First-principles data

## C6H6AgLiN4 [P2_1/c, monoclinic]
r2SCAN+rVV10 results
elastic constant (C11): 22.5 GPa
elastic constant (C12): 15.2 GPa
elastic constant (C13): 7.5 GPa
elastic constant (C22): 26.7 GPa
elastic constant (C23): 5.7 GPa
elastic constant (C33): 12.1 GPa

## MgZnSnSe4 [I-4], at 600 K
r2SCAN+rVV10 results
median free path (heat carriers): 33 nm
median speed (heat carriers): 2.0 km/s
median lifetime (heat carriers): 16 ps

## ZnTaWN3 [P3m1]
r2SCAN+rVV10 results
magnetic moment: 0.00 μB/atom

## NbCoPt2 [Pmmn, orthorhombic]
r²SCAN results
log moment slope with log volume: 0.83
hydrostatic bulk modulus: 242 GPa

## Sm2Fe2O3Se2 [I4/mmm]
r²SCAN results
hole mass (in the ab plane): 3.4 m_e

## InGaZnO4 [P2/m, monoclinic], Sn_Ga–V_O pair, an ordered alloy
HSE results
remark: shallow levels aren't counted
highest stable charge: 3 e
lowest stable charge: 1 e

## SnGeF6 [C2/c, monoclinic]
r²SCAN results
elastic constant (C44): 22.4 GPa
elastic constant (C55): 29.5 GPa
elastic constant (C66): 15.3 GPa
elastic constant (C15): -7.1 GPa
elastic constant (C25): 13.3 GPa
elastic constant (C35): 8.3 GPa

## LaMn2In2B [P4/mmm, tetragonal]
PET-OMat-S (machine-learned potential) results
shear modulus (Hill average): 56.52 GPa
Young's modulus (Hill average): 134.5 GPa
elastic constant C11: 158.3 GPa
elastic constant C12: 34.61 GPa
elastic constant C13: 39.92 GPa
elastic constant C33: 112.2 GPa

## K2CdHBr5 [Cmc2_1, orthorhombic]
r2SCAN+rVV10 results
hole mass (along a): 1.1 m_e
hole mass (along c): 11 m_e

## (0 0 1) Sr2Ni4InSb3 surface [P-4m2, tetragonal], top layer a half layer of Sr, then Ni
r²SCAN results
work function: 2.33 eV

## Cu6GeAs [Fm-3m]
DFT-LDA results
volume: 12.0 Å³/atom

## AsSeS [C2/m]
r2SCAN+SOC results
remark: The undoped crystal's own electrons and holes change the coefficient by 10 μV/K or more up to 10¹⁹ per cm³ at 600 K and up to 10²⁰ at 900 K, and the second set's often at heavier doping and lower temperature too. Those values, of which some even have their sign reversed, hang on the gap, and on giving electrons and holes the same relaxation time. r2SCAN usually makes a gap too narrow. HSE06 gives these bands a gap of 0.69 eV
undoped carriers of each sign (300 K): 4e+16 per cm³
undoped carriers of each sign (600 K): 3.5e+18 per cm³
undoped carriers of each sign (900 K): 2.1e+19 per cm³